r²SCAN+rVV10 predicts that InGaP₂ (100) [P-4m2] [zincblende (110)] with a Co₂AlSi₂ (01-11) [P-3m1] overlayer (remark: this method failed a lab check: work of separation) has a work of separation of 1.90 J/m². r²SCAN+rVV10 gives BeO (0001)B [P6₃mc] with a LaFeO₃ (110) [Pnma] overlayer, fit 2 a work of separation of 1.96 J/m², a shortest distance across of 1.53 Å and an interface dipole of -0.884 eV. r²SCAN+rVV10 gives Si₃N₄ (10-10) [P6₃/m] with a RuAl (100) [Pm-3m] overlayer (remark: this method failed a lab check: work of separation) a work of separation of 3.71 J/m². r²SCAN+rVV10 gives BN (0001) [P6₃/mmc] with a ScAlO₃ (110) [Pnma] overlayer a work of separation of 0.43 J/m², a shortest distance across of 2.54 Å and an interface dipole of 0.55 eV. r²SCAN+rVV10 gives HgCdTe₂ (001) [P-4m2] [zincblende (100)] with a KErTe₂ (10-14) [R-3m] overlayer a work of separation of 0.49 J/m², a shortest distance across of 3.03 Å and an interface dipole of -0.43 eV. r²SCAN+rVV10 gives CuInO₂ (01-12) [R-3m] with a CaTe (100) [Fm-3m] overlayer a work of separation of 0.718 J/m², a shortest distance across of 2.48 Å and an interface dipole of -0.336 eV. r²SCAN+rVV10 predicts that NdZn (111) [Pm-3m] with a Mg (0001) [P6₃/mmc] overlayer has a work of separation of 1.63 J/m², a shortest distance across of 2.62 Å and a contact potential of 0.221 eV. r²SCAN+rVV10 predicts that RuAl (110)/corundum-structured Al₂O₃ (01−12) (remark: this method failed a lab check: a work of adhesion's change between two substrates) has a work of separation of 1.35 J/m², a work of adhesion (at most twice the metal's surface energy) of 1.35 J/m² and a contact angle of 120 degrees. r²SCAN+rVV10 gives AlGa₃N₄ (010) [Cm] [wurtzite (11-20)] with a WC (11-20) [P-6m2] overlayer (remark: this method failed a lab check: work of separation) a work of separation of 2.83 J/m². r²SCAN+rVV10 predicts that MoTe₂ (0001) [P6₃/mmc] with a LiI (100) [Fm-3m] overlayer has a work of separation of 0.231 J/m², a shortest distance across of 4.03 Å and an interface dipole of -0.0530 eV. r²SCAN+rVV10 gives GaF₃ (10-14) [R-3c] with a RbCl (100) [Fm-3m] overlayer a work of separation of 0.544 J/m², a shortest distance across of 2.33 Å and an interface dipole of -3.82 eV. r²SCAN+rVV10 gives GeS (001) [Pnma] with a Sc₂S₃ (001) [Fddd] overlayer a work of separation of 0.409 J/m², a shortest distance across of 2.87 Å and an interface dipole of 0.0564 eV. r²SCAN+rVV10 gives SnO₂ (110) [P4₂/mnm] with a TaIr₃ (110) [Pm-3m] overlayer (remark: this method failed a lab check: work of separation) a work of separation of 2.29 J/m². r²SCAN+rVV10 predicts that R-3m SmSI(0001) on I4/mcm SrS2(100) has a work of separation of 0.247 J/m², a shortest distance across of 3.57 Å and an interface dipole of -0.392 eV. r²SCAN+rVV10 predicts that R-3m KYS2(0001) on Fm-3m ZrO2(111) has a work of separation of 0.206 J/m², a shortest distance across of 2.91 Å and an interface dipole of -0.782 eV. r²SCAN+rVV10 gives SrSe (100) [Fm-3m] with an IrF₃ (10-11) [R-3c] overlayer a work of separation of 1.64 J/m², a shortest distance across of 2.31 Å and an interface dipole of 2.60 eV. r²SCAN+rVV10 gives Ca (111)/B-terminated ScB₂ (11−21) a work of separation of 2.70 J/m², a work of adhesion (at most twice the metal's surface energy) of 1.12 J/m², a contact angle of 0 degrees and a spacing of 1.68 Å. r²SCAN+rVV10 gives I4/mcm TiSb2(110) on R-3m MoB2(01-12) a work of separation of 2.69 J/m², a shortest distance across of 2.23 Å and a contact potential of 0.55 eV. r²SCAN+rVV10 predicts that WO₃ (001) [P4/nmm] with a GaP (100) [F-43m] overlayer has a work of separation of 1.18 J/m², a shortest distance across of 1.91 Å and an interface dipole of -0.17 eV. r²SCAN+rVV10 gives BeS (110) [F-43m] with a Ti₂Se (100) [Pnnm] overlayer (remark: this method failed a lab check: work of separation) a work of separation of 1.66 J/m². r²SCAN+rVV10 predicts that C (100) [Fd-3m] with a K₂PdCl₄ (001) [P4/mmm] overlayer has a work of separation of 0.202 J/m², a shortest distance across of 3.19 Å and an interface dipole of -0.588 eV. r²SCAN+rVV10 predicts that FeAl₃Si₂ (001) [Pbcn] with a Li (111) [Im-3m] overlayer, fit 4 has a work of separation of 2.23 J/m², a shortest distance across of 2.50 Å and a contact potential of -1.83 eV. r²SCAN+rVV10 predicts that TlCl (110) [Pm-3m] with a PdS (110) [P4₂/m] overlayer has a work of separation of 0.45 J/m², a shortest distance across of 2.69 Å and an interface dipole of 0.63 eV. r²SCAN+rVV10 predicts that K₂PtCl₆ (100) [Fm-3m] with a KCl (100) [Fm-3m] overlayer has a work of separation of 0.158 J/m², a shortest distance across of 3.22 Å and an interface dipole of 0.122 eV. r²SCAN+rVV10 gives Ti₃AlC (100) [Pm-3m] with a Pt₂Si (100) [I4/mmm] overlayer a work of separation of 3.40 J/m², a shortest distance across of 2.44 Å and a contact potential of 1.56 eV. r²SCAN+rVV10 predicts that Nb₃Au (110) [Pm-3n] with a Ta₂N (10-10) [P-31m] overlayer has a work of separation of 4.73 J/m², a shortest distance across of 2.11 Å and a contact potential of 0.09 eV. r²SCAN+rVV10 gives TiO₂ (100) [P4₂/mnm] with a GaS (0001) [P6₃/mmc] overlayer, fit 3 a work of separation of 0.250 J/m², a shortest distance across of 3.14 Å and an interface dipole of -0.0474 eV. r²SCAN+rVV10 predicts that MoTe₂ (0001) [P6₃/mmc] with a Cs₂PtCl₆ (111) [Fm-3m] overlayer has a work of separation of 0.27 J/m², a shortest distance across of 3.87 Å and an interface dipole of -0.22 eV. r²SCAN+rVV10 predicts that SnO (001) [P4/nmm] with a MoO₃ (100) [Pnma] overlayer has a work of separation of 0.74 J/m², a shortest distance across of 2.99 Å and an interface dipole of 2.53 eV. r²SCAN+rVV10 predicts that Ni (111)/ZrN (110) has a work of separation of 3.52 J/m², a work of adhesion (at most twice the metal's surface energy) of 3.52 J/m², a contact angle of 65 degrees and a spacing of 2.07 Å. r²SCAN+rVV10 predicts that Fd-3m YPt2(110) on Fm-3m Cu(110), fit 2 has a work of separation of 3.20 J/m², a shortest distance across of 2.42 Å and a contact potential of -0.0811 eV. r²SCAN+rVV10 gives Te (10-10) [P3₁21] with a CsBr (110) [Pm-3m] overlayer a work of separation of 0.286 J/m², a shortest distance across of 3.43 Å and an interface dipole of -0.750 eV.